Simulation summary

PET-MAD-S 1.6 (machine-learned potential) predicts that Hg$_{2}$SSe (P$\bar{4}$m2) has a cell volume V of 111.7 Å³ and a number of formula units Z of 1. HSE06 gives Ag$_{2}$IrCu$_{21}$ (P2/m) a cell volume V (24 atoms) of 301.8 Å³ and a volume per atom of 12.57 Å³. HSE06 gives PtZn3 (P63/mmc) a cell volume V (8 atoms) of 114.7 Å³ and a volume per atom of 14.34 Å³. r²SCAN predicts that CsMnBr$_{3}$ (P6$_{3}$/mmc) has a cell volume V of 331.3 Å³, a number of formula units Z of 2 and a volume per atom of 33.13 Å³. PBEsol predicts that Sn7Pb2Si5 (R3m) has a cell volume V (hexagonal axes) of 1251 Å³ and a number of atoms in the cell of 42. PBEsol gives ZnSe (R3m) a cell volume V (hexagonal axes, 30 atoms) of 671.0 Å³. r²SCAN predicts that Sr$_{2}$InReO$_{6}$ (P2$_{1}$/c) has a cell volume V of 264.2 Å³ and a number of atoms in the cell of 20. PET-OMat-S (machine-learned potential) predicts that Ga$_{3}$AlAs$_{4}$ (P3m1) has a cell volume V of 189.9 Å³ and a number of atoms in the cell of 8. r2SCAN+U gives Cu$_{2}$CdPtO$_{4}$ (Cmmm) a cell volume V of 200.8 Å³, a number of atoms in the cell of 16 and a volume per atom of 12.55 Å³. PBEsol predicts that C7Si9 (R3m) has a cell volume V (hexagonal axes) of 529.9 Å³ and a number of atoms in the cell of 48. PET-OMat-S (machine-learned potential) gives CuAgC$_{4}$N$_{6}$ (Amm2) (remark: doubtful: it relaxed to a cell whose proportions differ from the given one's by over 8%) a cell volume V of 871.4 Å³, a number of formula units Z of 4 and a volume per atom of 18.15 Å³. PBEsol predicts that BaNb$_{2}$O$_{6}$ (C2/m) has a cell volume V (18 atoms) of 277.7 Å³. LDA gives CdI2-type HfS$_{2}$ a cell volume V of 62.16 Å³ and a number of atoms in the cell of 3. PBEsol predicts that Hf2Zr2VN5 (C2/m) has a cell volume V of 221.4 Å³ and a number of formula units Z of 2. r²SCAN predicts that LiCaB$_{9}$ (C2/m) has a cell volume V of 431.2 Å³, a number of atoms in the cell of 44 and a volume per atom of 9.800 Å³. SevenNet-l3i5 (machine-learned potential) predicts that AuHg$_{4}$ (I4/m) has a cell volume V of 269.8 Å³ and a number of atoms in the cell of 10. r2SCAN+rVV10 predicts that BaCuCmTe3 (Cmcm) has a cell volume V (24 atoms) of 757.7 Å³. r²SCAN predicts that NdInOSe$_{2}$ (P4/nmm) has a cell volume V (10 atoms) of 221.3 Å³. SOGGA gives C54 TiSi2 (Fddd) a cell volume V of 327.5 Å³ and a number of atoms in the cell of 24. r²SCAN predicts that Sr(PF6)F (P21/m) has a cell volume V of 244.1 Å³, a number of formula units Z of 2 and a volume per atom of 13.56 Å³. PBEsol predicts that BaNd$_{2}$CoO$_{5}$ (Immm) has a cell volume V of 251.4 Å³ and a number of formula units Z of 2. PET-OMat-S (machine-learned potential) gives LaRuIn$_{4}$ (Pmma) a cell volume V (12 atoms) of 288.9 Å³. r²SCAN gives Al2GeSe (I-42d) a cell volume V (Z = 4) of 379.2 Å³ and a volume per atom of 23.70 Å³. r²SCAN gives Lu$_{3}$TlC (Pm$\bar{3}$m) a cell volume V of 107.2 Å³, a number of atoms in the cell of 5 and a volume per atom of 21.43 Å³. PET-OMat-S (machine-learned potential) predicts that MoPt2-type WPt$_{2}$ has a cell volume V (6 atoms) of 92.77 Å³. PET-MAD-S 1.6 (machine-learned potential) gives Ag5ScF8 (C2/m) a cell volume V of 431.4 Å³ and a number of atoms in the cell of 28. SOGGA gives CdHg$_{4}$STe$_{4}$ (Imm2) a cell volume V of 641.1 Å³ and a number of atoms in the cell of 20. PBE+D3 gives InN a cell volume V of 62.81 Å³ and a number of atoms in the cell of 4. rev-vdW-DF2 predicts that GeIn$_{4}$STe$_{6}$ (P$\bar{3}$m1) has a cell volume V of 354.5 Å³ and a number of atoms in the cell of 12. HSE06 gives Cs2NaRhF6 (Fm-3m) a cell volume V of 681.6 Å³, a number of formula units Z of 4 and a volume per atom of 17.04 Å³. r²SCAN predicts that NiCuZn$_{4}$ (C2/m) has a cell volume V of 151.3 Å³ and a number of formula units Z of 2. r²SCAN predicts that PbCu$_{2}$O$_{3}$ (Cmmm) has a cell volume V (Z = 2) of 163.9 Å³.